crystal	symmetry	functional	remark	result
FeB-type TiSi	Pnma	DFT-HSE06	-	unit cell volume 116.5 Å³; number of formula units Z 4
Pb2TiO6	C222	RPBE	-	volume of the conventional unit cell 447.1 Å³; number of atoms in the cell 18
Bi3Sr2Rb5	I4/mmm	DFT-r2SCAN	-	volume of the unit cell 953.2 Å³; number of formula units Z 2
Ge3Si3N8	P-6	MACE-MPA-0+D3(BJ) (machine-learned potential)	-	cell volume 159.3 Å³; number of formula units Z 1; volume per atom 11.38 Å³
WHBr2	Cmcm	r²SCAN+U+rVV10	-	cell volume V 376.2 Å³; number of formula units Z 4
Ta6TiHfSi4	Amm2	DFT-PBEsol	-	cell volume V 383.0 Å³; number of formula units Z 2; volume per atom 15.96 Å³
Au2Mn2O5	P-3m1	r²SCAN+U	-	unit cell volume (Z = 8) 862.6 Å³
MgHf3N4	Pm-3m	rSCAN	-	unit cell volume 89.19 Å³; number of atoms in the cell 8
C15 HfCo2	Fd-3m	PET-OMat (a learned potential that was trained on PBE), at its own relaxed structure and not DFT's	-	unit cell volume 323.0 Å³; number of atoms in the cell 24
Al3InO6	Cm	SOGGA	-	unit cell volume 210.7 Å³; number of formula units Z 2
V3Hg	Pm-3n	DFT-HSE06	doubtful	cell volume 119.0 Å³; number of formula units Z 2
Al	Cmcm	DFT (LDA)	-	cell volume V (4 atoms) 67.90 Å³
Cu7V	Fm-3m	DFT-r2SCAN	-	volume of the unit cell (Z = 4) 384.5 Å³
GaHg2CuTe4	I-42m	r²SCAN+rVV10	-	unit cell volume 489.8 Å³; number of atoms in the cell 16
ScAlO6H6	R-3	r²SCAN+rVV10	-	unit cell volume (hexagonal axes) 1285 Å³; number of atoms in the cell 168
Ru4Ge3Sn	R3	DFT-PBEsol	-	conventional cell volume (hexagonal axes) 355.5 Å³; number of formula units Z 3
RbAuCl3	I4/mmm	r²SCAN+rVV10	-	unit cell volume 559.6 Å³; number of formula units Z 4
AlNiCaSi2	I-4m2	DFT-r2SCAN	-	unit cell volume 164.0 Å³; number of atoms in the cell 10
CdBaO2	P3_121	DFT-HSE06	-	cell volume 236.5 Å³; number of formula units Z 3; volume per atom 19.71 Å³
Ba4N4ClF	C2	SevenNet-l3i5 (machine-learned potential)	-	unit-cell volume (20 atoms) 479.2 Å³; volume per atom 23.96 Å³
Sn3Nb2S6Se4	Cm	r²SCAN+D3(BJ)	-	unit cell volume 715.3 Å³; number of atoms in the cell 30
LiRb2PF6	Fm-3m	PET-MAD-S 1.6+D3(BJ) (machine-learned potential)	-	unit cell volume (Z = 4) 553.7 Å³
RhMnTiHf	P4mm	DFT-r2SCAN	-	conventional cell volume 60.13 Å³; number of formula units Z 1; volume per atom 15.03 Å³
BaSi2	P6/mmm	MACE-MPA-0 (machine-learned potential)	-	cell volume V (Z = 1) 76.95 Å³
ordered CuAlTe1.5Se0.5	C2	r²SCAN+rVV10	-	unit cell volume 408.5 Å³; number of atoms in the cell 16
WMoRu5Ir	Amm2	DFT-PBEsol	-	cell volume (16 atoms) 222.3 Å³
In4SeS2	R-3m	r²SCAN+rVV10	-	volume of the unit cell (hexagonal axes) 506.6 Å³; number of formula units Z 3; volume per atom 24.13 Å³
ZnPbBr2I2	C2/m	r²SCAN+D3(BJ)	-	cell volume V (12 atoms) 404.8 Å³
CsBrF6	R-3	DFT-HSE06	-	unit-cell volume (hexagonal axes) 459.6 Å³; number of atoms in the cell 24; volume per atom 19.15 Å³
Mg3La3IrPd2	P-62m	DFT-PBEsol	-	unit cell volume (Z = 1) 205.1 Å³
Tc2HfSb	Fm-3m	r²SCAN+rVV10	-	unit-cell volume (16 atoms) 266.1 Å³
NiPtO3	R-3	DFT-r2SCAN	-	conventional cell volume (hexagonal axes, Z = 6) 315.0 Å³; volume per atom 10.50 Å³